We ran r²SCAN on the Mg-In-Sn compound Mg6InSn5 (space group Immm) and found that its interband ε2 (3 eV) is 15 and its interband ε2 (5 eV) is 2.1.
When the Y-Rh-Ga compound Y4Rh3Ga (space group Pmm2) is calculated with r²SCAN, the interband ε2 (0.5 eV) is 83, the interband ε2 (0.75 eV) is 51, the interband ε2 (1 eV) is 40, the interband ε2 (1.25 eV) is 38, the interband ε2 (1.5 eV) is 30 and the interband ε2 (2 eV) is 18.
When the Sr-Rh-Pt compound SrRhPt (space group Imma) is calculated with r²SCAN, the interband ε2 (3 eV) is 9.1 and the interband ε2 (5 eV) is 6.3.
When Nb2MnRu (space group Fm-3m) is calculated with r²SCAN, the interband ε2 (0.5 eV) is 92, the interband ε2 (0.75 eV) is 68, the interband ε2 (1 eV) is 44, the interband ε2 (1.25 eV) is 45, the interband ε2 (1.5 eV) is 50 and the interband ε2 (2 eV) is 39.
We ran r²SCAN on Mg6Au5As (space group Immm) and found that its interband ε2 (0.5 eV) is 109, its interband ε2 (0.75 eV) is 94, its interband ε2 (1 eV) is 72, its interband ε2 (1.25 eV) is 45, its interband ε2 (1.5 eV) is 28 and its interband ε2 (2 eV) is 16.
We ran r²SCAN on the Co-Zn-Al compound Co2ZnAl3 (space group P4/mmm) and found that its interband ε2 (3 eV) is 14 and its interband ε2 (5 eV) is 12.
We ran r²SCAN on the nickel gallium silicide Ni2GaSi3 (space group C222_1) and found that its interband ε2 (0.5 eV) is 16, its interband ε2 (0.75 eV) is 30, its interband ε2 (1 eV) is 32, its interband ε2 (1.25 eV) is 24, its interband ε2 (1.5 eV) is 19 and its interband ε2 (2 eV) is 18.
When the Sr-Pd-Pt compound Sr3Pd2Pt7 (space group R-3m) is calculated with r²SCAN, the interband ε2 (0.5 eV) is 63, the interband ε2 (0.75 eV) is 47, the interband ε2 (1 eV) is 45, the interband ε2 (1.25 eV) is 31, the interband ε2 (1.5 eV) is 32 and the interband ε2 (2 eV) is 22.
When YScCS (space group R3m) is calculated with r²SCAN, the interband ε2 (3 eV) is 5.1 and the interband ε2 (5 eV) is 8.1.
When the Mg-Ag-Zn-Al compound MgAg2ZnAl (space group P3m1) is calculated with r²SCAN, the interband ε2 (3 eV) is 19 and the interband ε2 (5 eV) is 3.2.
When the scandium tin antimonide Sc6SnSb5 (space group C2/m) is calculated with r2SCAN+rVV10, the interband ε2 (0.5 eV) is 33, the interband ε2 (0.75 eV) is 23, the interband ε2 (1 eV) is 16, the interband ε2 (1.25 eV) is 14, the interband ε2 (1.5 eV) is 14 and the interband ε2 (2 eV) is 14.
We ran r²SCAN on Y2VMoSi2C (space group Cm) and found that its interband ε2 (3 eV) is 13 and its interband ε2 (5 eV) is 9.0.
When the Ca-Au-Ga compound Ca3AuGa2 (space group Cmmm) is calculated with r²SCAN, the interband ε2 (0.5 eV) is 34, the interband ε2 (0.75 eV) is 38, the interband ε2 (1 eV) is 26, the interband ε2 (1.25 eV) is 20, the interband ε2 (1.5 eV) is 13 and the interband ε2 (2 eV) is 9.4.
When the Hf-Ti-Al compound HfTi4Al (space group Cmmm) is calculated with r²SCAN, the interband ε2 (3 eV) is 18 and the interband ε2 (5 eV) is 6.8.
When the La-Zn-In compound La2Zn15In2 (space group R-3m) is calculated with r²SCAN, the interband ε2 (0.5 eV) is 60, the interband ε2 (0.75 eV) is 48, the interband ε2 (1 eV) is 49, the interband ε2 (1.25 eV) is 47, the interband ε2 (1.5 eV) is 48 and the interband ε2 (2 eV) is 42.
When Pd4Cu3Al2 (space group P-3m1) is calculated with r²SCAN, the interband ε2 (3 eV) is 6.9 and the interband ε2 (5 eV) is 6.1.
We ran r²SCAN on LaAgGa2 (space group Pnma) and found that its interband ε2 (0.5 eV) is 29, its interband ε2 (0.75 eV) is 44, its interband ε2 (1 eV) is 44, its interband ε2 (1.25 eV) is 35, its interband ε2 (1.5 eV) is 36 and its interband ε2 (2 eV) is 31.
We ran r²SCAN on the Mo-Rh-Ga compound MoRh6Ga (space group P4/mmm) and found that its interband ε2 (0.5 eV) is 66, its interband ε2 (0.75 eV) is 67, its interband ε2 (1 eV) is 74, its interband ε2 (1.25 eV) is 63, its interband ε2 (1.5 eV) is 59 and its interband ε2 (2 eV) is 58.
When the Sr-Pd-Ga compound SrPdGa (space group P6_3/mmc) is calculated with r²SCAN, the interband ε2 (3 eV) is 5.1 and the interband ε2 (5 eV) is 2.5.
We ran r²SCAN on the Zr-Ti-Ru compound ZrTiRu (space group Cmcm) and found that its interband ε2 (0.5 eV) is 52, its interband ε2 (0.75 eV) is 38, its interband ε2 (1 eV) is 32, its interband ε2 (1.25 eV) is 34, its interband ε2 (1.5 eV) is 35 and its interband ε2 (2 eV) is 27.
We ran r²SCAN on the mercury indium fluoride HgInF (space group P4/nmm) and found that its interband ε2 (3 eV) is 15 and its interband ε2 (5 eV) is 3.0.
When Cu6SnGe (space group P-6m2) is calculated with r²SCAN, the interband ε2 (0.5 eV) is 88, the interband ε2 (0.75 eV) is 40, the interband ε2 (1 eV) is 16, the interband ε2 (1.25 eV) is 8.7, the interband ε2 (1.5 eV) is 13 and the interband ε2 (2 eV) is 26.
When the titanium platinum carbide Ti5Pt2C3 (space group R-3m) is calculated with r²SCAN, the interband ε2 (3 eV) is 16 and the interband ε2 (5 eV) is 11.
When the Ca-Pd-Cu compound CaPd4Cu2 (space group I4/mmm) is calculated with r²SCAN, the interband ε2 (0.5 eV) is 51, the interband ε2 (0.75 eV) is 48, the interband ε2 (1 eV) is 36, the interband ε2 (1.25 eV) is 23, the interband ε2 (1.5 eV) is 18 and the interband ε2 (2 eV) is 15.